Calculated properties

harmonic phonons (r2SCAN+U, with PBEsol+U's Born charges) run on Mn3Cr2Si3O12 in Ia-3d, No. 230 finished: phonon entropy at 298 K calculated with r²SCAN+U = 316 J/(mol K), r2SCAN+U harmonic constant-volume heat capacity at 298 K = 344 J/(mol K), min ωph(q) over cell-doubling q (r2SCAN+U, < 0 if imaginary) = 75 1/cm, high-to-low edge ratio of the lowest vibrational band gap in r2SCAN with a Hubbard U correction (1 if no gap exists) = 1.26, ω_max(Γ) (r2SCAN+U, no LO-TO splitting) = 1013 1/cm, largest imaginary phonon frequency (r2SCAN+U, reported as negative, 0 if none) = 0 1/cm
r2SCAN+U, harmonic run on LiCuO2 in P21/c finished: phonon entropy at 298 K calculated with r²SCAN+U = 68.0 J/(mol K), min ωph(q) over cell-doubling q (r2SCAN+U, < 0 if imaginary) = 84 1/cm, high-to-low edge ratio of the lowest vibrational band gap in r2SCAN with a Hubbard U correction (1 if no gap exists) = 1.1, ω_max(Γ) (r2SCAN+U, no LO-TO splitting) = 641 1/cm, largest imaginary phonon frequency (r2SCAN+U, reported as negative, 0 if none) = 0 1/cm, softest zone-centre optic mode frequency (r²SCAN+U, negative when imaginary) = 128 1/cm
r2SCAN+U, harmonic run on Li2TiO3 in Fddd finished: phonon entropy at 298 K calculated with r²SCAN+U = 91.8 J/(mol K), min ωph(q) over cell-doubling q (r2SCAN+U, < 0 if imaginary) = 68 1/cm, high-to-low edge ratio of the lowest vibrational band gap in r2SCAN with a Hubbard U correction (1 if no gap exists) = 1, ω_max(Γ) (r2SCAN+U, no LO-TO splitting) = 739 1/cm, largest imaginary phonon frequency (r2SCAN+U, reported as negative, 0 if none) = 0 1/cm, softest zone-centre optic mode frequency (r²SCAN+U, negative when imaginary) = 92 1/cm; vs experiment: Li2TiO3 (C2/c): standard entropy = 21.93 cal/(mol K) (298 K)
harmonic phonons (r2SCAN+U, with PBEsol+U's Born charges) run on Ba3Mn7O10 in Cmcm, No. 63 finished: phonon entropy at 298 K calculated with r²SCAN+U = 516 J/(mol K), r2SCAN+U harmonic constant-volume heat capacity at 298 K = 432 J/(mol K), min ωph(q) over cell-doubling q (r2SCAN+U, < 0 if imaginary) = 10 1/cm, high-to-low edge ratio of the lowest vibrational band gap in r2SCAN with a Hubbard U correction (1 if no gap exists) = 1, ω_max(Γ) (r2SCAN+U, no LO-TO splitting) = 576 1/cm, largest imaginary phonon frequency (r2SCAN+U, reported as negative, 0 if none) = 0 1/cm
harmonic phonons (r2SCAN+U, with PBEsol+U's Born charges) run on LiCaUF8 in I-4, No. 82 finished: phonon entropy at 298 K calculated with r²SCAN+U = 273 J/(mol K), r2SCAN+U harmonic constant-volume heat capacity at 298 K = 233 J/(mol K), min ωph(q) over cell-doubling q (r2SCAN+U, < 0 if imaginary) = 27 1/cm, high-to-low edge ratio of the lowest vibrational band gap in r2SCAN with a Hubbard U correction (1 if no gap exists) = 1.02, ω_max(Γ) (r2SCAN+U, no LO-TO splitting) = 546 1/cm, largest imaginary phonon frequency (r2SCAN+U, reported as negative, 0 if none) = 0 1/cm
harmonic phonons (r2SCAN+U, with PBEsol+U's Born charges) run on ferropseudobrookite (FeTi2O5) finished: phonon entropy at 298 K calculated with r²SCAN+U = 141.6 J/(mol K), r2SCAN+U harmonic constant-volume heat capacity at 298 K = 150.4 J/(mol K), min ωph(q) over cell-doubling q (r2SCAN+U, < 0 if imaginary) = 62 1/cm, high-to-low edge ratio of the lowest vibrational band gap in r2SCAN with a Hubbard U correction (1 if no gap exists) = 1, ω_max(Γ) (r2SCAN+U, no LO-TO splitting) = 764 1/cm, largest imaginary phonon frequency (r2SCAN+U, reported as negative, 0 if none) = 0 1/cm